Computed values

Calculations on holes in monoclinic Ca₂VN₃ (space group C2/c) with HSE06 + SOC yield a (S²σ/τ)_max at T = 300 K of 16 ×10¹⁰ W/(m K² s), a (S²σ/τ)_max at T = 600 K of 27 ×10¹⁰ W/(m K² s) and a (S²σ/τ)_max at T = 900 K of 33 ×10¹⁰ W/(m K² s).